First-principles data

With r2SCAN+rVV10, we obtain for tetragonal C12H12Ag2CoN8 (P-421c) an electron density of states mass of 20 m_e, an effective density of conduction states at 300 K of 2.3e+21 per cm³, a distance to the next conduction band of its spin of 0.00 eV, a distance to the conduction bottom of the other spin of 1.26 eV, a hole mass of 48 m_e and a hole density of states mass of 12 m_e.
With DFT-r2SCAN, we obtain for monoclinic Na2PbNpS4 (P2/m) an electron density of states mass of 16 m_e, an effective density of conduction states at 300 K of 1.6e+21 per cm³, a distance to the next conduction band of its spin of 0.03 eV, a hole mass of 0.96 m_e, a hole density of states mass of 1.4 m_e and an effective density of valence states at 300 K of 4.2e+19 per cm³.
With r2SCAN+rVV10, we obtain for orthorhombic PuICl2 (Cmcm) an electron density of states mass of 5.4 m_e, an effective density of conduction states at 300 K of 3.1e+20 per cm³, a distance to the next conduction band of its spin of 0.00 eV, a distance to the conduction bottom of the other spin of 1.72 eV, a hole mass of 5.4 m_e and a hole density of states mass of 3.8 m_e.
Calculations on monoclinic C10H16ClNO (P21) with r2SCAN+rVV10 yield an electron density of states mass of 3.2 m_e, an effective density of conduction states at 300 K of 1.4e+20 per cm³, a distance to the next conduction band of 0.36 eV, a hole mass of 5.0 m_e, a hole density of states mass of 5.9 m_e and an effective density of valence states at 300 K of 3.6e+20 per cm³.
With r2SCAN+rVV10, we obtain for monoclinic Pb2(CN2)Br2 (C2/m) an electron density of states mass of 1.5 m_e, an effective density of conduction states at 300 K of 4.7e+19 per cm³, a distance to the next conduction band of 0.56 eV, a hole mass of 0.67 m_e, a hole density of states mass of 0.88 m_e and an effective density of valence states at 300 K of 2.1e+19 per cm³.
With r2SCAN+rVV10, we obtain for monoclinic K3AcU2Te6 (C2/m) an electron density of states mass of 0.69 m_e, an effective density of conduction states at 300 K of 1.4e+19 per cm³, a distance to the next conduction band of its spin of 0.22 eV, a distance to the conduction bottom of the other spin of 0.30 eV, a hole mass of 8.7 m_e and a hole density of states mass of 10 m_e.
Calculations on orthorhombic BiOF (bismuth oxyfluoride) (Pbcm) with DFT-r2SCAN yield an electron density of states mass of 0.56 m_e, an effective density of conduction states at 300 K of 1e+19 per cm³, a distance to the next conduction band of 0.88 eV, a hole mass of 3.0 m_e, a hole density of states mass of 5.0 m_e and an effective density of valence states at 300 K of 2.8e+20 per cm³.
With r2SCAN+rVV10, we obtain for tetragonal RbMg4BiSb2 (P4/mmm) an electron density of states mass of 0.39 m_e, an effective density of conduction states at 300 K of 6.1e+18 per cm³, a distance to the next conduction band of 1.18 eV, a hole mass of 0.63 m_e, a hole density of states mass of 1.6 m_e and an effective density of valence states at 300 K of 5.1e+19 per cm³.
Calculations on trigonal KSrAsCl6 (P312) with r2SCAN+rVV10 yield an electron density of states mass of 3.0 m_e, an effective density of conduction states at 300 K of 1.3e+20 per cm³, a distance to the next conduction band of 0.13 eV, a hole mass of 4.9 m_e, a hole density of states mass of 4.4 m_e and an effective density of valence states at 300 K of 2.3e+20 per cm³.
Calculations on RbSrTaS4 (P21/m) with r2SCAN+rVV10 yield an electron density of states mass of 1.8 m_e, an effective density of conduction states at 300 K of 6e+19 per cm³, a distance to the next conduction band of 0.28 eV, a hole mass of 1.4 m_e, a hole density of states mass of 3.9 m_e and an effective density of valence states at 300 K of 1.9e+20 per cm³.
With r2SCAN+U, we obtain for tetragonal LaCe(AsO4)2 (I-4m2) an electron density of states mass of 16 m_e, an effective density of conduction states at 300 K of 1.5e+21 per cm³, a distance to the next conduction band of its spin of 0.02 eV, a distance to the conduction bottom of the other spin of 0.03 eV, a hole density of states mass of 24 m_e and an effective density of valence states at 300 K of 3e+21 per cm³.
Calculations on trigonal LiHgGaF6 (P-31c) with DFT-r2SCAN yield an electron density of states mass of 0.55 m_e, an effective density of conduction states at 300 K of 1e+19 per cm³, a distance to the next conduction band of 1.16 eV, a hole mass of 1.9 m_e, a hole density of states mass of 13 m_e and an effective density of valence states at 300 K of 1.1e+21 per cm³.
With DFT-r2SCAN, we obtain for orthorhombic KZnGaF6 (Imma) an electron density of states mass of 0.52 m_e, an effective density of conduction states at 300 K of 9.4e+18 per cm³, a distance to the next conduction band of 3.58 eV, a hole mass of 2.4 m_e, a hole density of states mass of 2.9 m_e and an effective density of valence states at 300 K of 1.2e+20 per cm³.
Calculations on C28H24N2O2S (C2) with r2SCAN+rVV10 yield an electron density of states mass of 7.4 m_e, an effective density of conduction states at 300 K of 5.1e+20 per cm³, a distance to the next conduction band of 0.00 eV, a hole mass of 23 m_e, a hole density of states mass of 13 m_e and an effective density of valence states at 300 K of 1.1e+21 per cm³.
With DFT-r2SCAN, we obtain for monoclinic Sc3MoN4 (P2/c) an electron density of states mass of 1.4 m_e, an effective density of conduction states at 300 K of 4.2e+19 per cm³, a distance to the next conduction band of its spin of 0.26 eV, a hole mass of 1.0 m_e, a hole density of states mass of 1.2 m_e and an effective density of valence states at 300 K of 3.3e+19 per cm³.
Calculations on rhombohedral Tl2MnSnF6 (R-3) with r2SCAN+U yield an electron density of states mass of 2.9 m_e, an effective density of conduction states at 300 K of 1.2e+20 per cm³, a distance to the next conduction band of its spin of 0.09 eV, a hole mass of 1.9 m_e, a hole density of states mass of 2.0 m_e and an effective density of valence states at 300 K of 7.4e+19 per cm³.
Calculations on La2CuSbS5 (Ima2) with DFT-r2SCAN yield an electron density of states mass of 2.0 m_e, an effective density of conduction states at 300 K of 6.9e+19 per cm³, a distance to the next conduction band of 0.40 eV, a hole mass of 2.2 m_e, a hole density of states mass of 3.2 m_e and an effective density of valence states at 300 K of 1.5e+20 per cm³.
Calculations on orthorhombic Ag2BiAlSe4 (Pmn21) with r2SCAN+rVV10 yield an electron density of states mass of 0.79 m_e, an effective density of conduction states at 300 K of 1.8e+19 per cm³, a distance to the next conduction band of 0.00 eV, a hole mass of 0.68 m_e, a hole density of states mass of 2.1 m_e and an effective density of valence states at 300 K of 7.4e+19 per cm³.
Calculations on trigonal AgCuAlF6 (P-31c) with DFT-r2SCAN yield an electron density of states mass of 20 m_e, an effective density of conduction states at 300 K of 2.3e+21 per cm³, a distance to the next conduction band of its spin of 2.28 eV, a hole mass of 8.0 m_e, a hole density of states mass of 7.1 m_e and an effective density of valence states at 300 K of 4.8e+20 per cm³.
Calculations on Ba2CuAgSb2 (P-6m2) with r2SCAN+rVV10 yield an electron density of states mass of 1.8 m_e, an effective density of conduction states at 300 K of 6.1e+19 per cm³, a distance to the next conduction band of 0.00 eV, a hole mass of 0.17 m_e, a hole density of states mass of 0.33 m_e and an effective density of valence states at 300 K of 4.8e+18 per cm³.
With DFT-r2SCAN, we obtain for monoclinic Yb2Te4O11 (C2/c) an electron density of states mass of 26 m_e, an effective density of conduction states at 300 K of 3.3e+21 per cm³, a distance to the next conduction band of its spin of 0.00 eV, a distance to the conduction bottom of the other spin of 3.18 eV, a hole mass of 3.1 m_e and a hole density of states mass of 2.3 m_e.
With r2SCAN+rVV10, we obtain for trigonal AgAs2Br (P3m1) an electron density of states mass of 0.92 m_e, an effective density of conduction states at 300 K of 2.2e+19 per cm³, a distance to the next conduction band of 1.69 eV, a hole mass of 0.53 m_e, a hole density of states mass of 2.0 m_e and an effective density of valence states at 300 K of 7.1e+19 per cm³.
Calculations on monoclinic K2MnF5 (potassium pentafluoromanganate(III)) (C2/c) with r2SCAN+U yield an electron density of states mass of 11 m_e, an effective density of conduction states at 300 K of 9.1e+20 per cm³, a distance to the next conduction band of its spin of 1.98 eV, a hole mass of 5.2 m_e, a hole density of states mass of 10 m_e and an effective density of valence states at 300 K of 8e+20 per cm³.
With DFT-r2SCAN, we obtain for monoclinic Ca4CdO5 (C2/m) an electron density of states mass of 0.45 m_e, an effective density of conduction states at 300 K of 7.7e+18 per cm³, a distance to the next conduction band of 1.97 eV, a hole mass of 3.2 m_e, a hole density of states mass of 7.9 m_e and an effective density of valence states at 300 K of 5.6e+20 per cm³.
With r2SCAN+rVV10, we obtain for rhombohedral Cs4BeSb2 (R-3m) an electron density of states mass of 0.37 m_e, an effective density of conduction states at 300 K of 5.6e+18 per cm³, a distance to the next conduction band of 0.67 eV, a hole mass of 1.8 m_e, a hole density of states mass of 3.6 m_e and an effective density of valence states at 300 K of 1.7e+20 per cm³.
With r2SCAN+rVV10, we obtain for Rb2GeO2Se (C2/m) an electron density of states mass of 0.41 m_e, an effective density of conduction states at 300 K of 6.5e+18 per cm³, a distance to the next conduction band of 1.86 eV, a hole mass of 3.1 m_e, a hole density of states mass of 4.8 m_e and an effective density of valence states at 300 K of 2.6e+20 per cm³.
With r2SCAN+rVV10, we obtain for monoclinic Cs3LaPu2Te6 (C2/m) an electron density of states mass of 15 m_e, an effective density of conduction states at 300 K of 1.5e+21 per cm³, a distance to the next conduction band of its spin of 0.00 eV, a hole density of states mass of 14 m_e, an effective density of valence states at 300 K of 1.3e+21 per cm³ and a distance to the next valence band of its spin of 0.00 eV.
With DFT-r2SCAN, we obtain for orthorhombic RhSbS (Pca21) an electron density of states mass of 2.7 m_e, an effective density of conduction states at 300 K of 1.1e+20 per cm³, a distance to the next conduction band of 0.00 eV, a hole mass of 0.56 m_e, a hole density of states mass of 1.5 m_e and an effective density of valence states at 300 K of 4.7e+19 per cm³.
With DFT-r2SCAN, we obtain for orthorhombic Ca2PdO4 (Pbam) an electron density of states mass of 3.8 m_e, an effective density of conduction states at 300 K of 1.8e+20 per cm³, a distance to the next conduction band of 0.00 eV, a hole mass of 2.1 m_e, a hole density of states mass of 2.1 m_e and an effective density of valence states at 300 K of 7.4e+19 per cm³.
Calculations on monoclinic KC6OF5·2H2O (C2/c) with r2SCAN+rVV10 yield an electron density of states mass of 0.74 m_e, an effective density of conduction states at 300 K of 1.6e+19 per cm³, a distance to the next conduction band of 1.12 eV, a hole mass of 4.3 m_e, a hole density of states mass of 5.5 m_e and an effective density of valence states at 300 K of 3.3e+20 per cm³.
With DFT-r2SCAN, we obtain for cubic KNaCaSn (F-43m) an electron density of states mass of 1.1 m_e, an effective density of conduction states at 300 K of 3e+19 per cm³, a distance to the next conduction band of 0.09 eV, a hole mass of 1.4 m_e, a hole density of states mass of 2.5 m_e and an effective density of valence states at 300 K of 1e+20 per cm³.
Calculations on FrNa2AsS4 (I-42m) with r2SCAN+rVV10 yield an electron density of states mass of 0.88 m_e, an effective density of conduction states at 300 K of 2.1e+19 per cm³, a distance to the next conduction band of 2.20 eV, a hole mass of 1.9 m_e, a hole density of states mass of 3.7 m_e and an effective density of valence states at 300 K of 1.8e+20 per cm³.